Compound, Symmetry, Theory, Result
Au4Cu2Sr, "I4/mmm, #139", DFT (r2SCAN), ε2^inter(3 eV) 8.1; ε2^inter(5 eV) 5.0
InMg2SnSr, "I4mm, #107", DFT (r2SCAN), ε2^inter(0.5 eV) 7.7; ε2^inter(0.75 eV) 4.1; ε2^inter(1 eV) 9.3; ε2^inter(1.25 eV) 17; ε2^inter(1.5 eV) 24; ε2^inter(2 eV) 24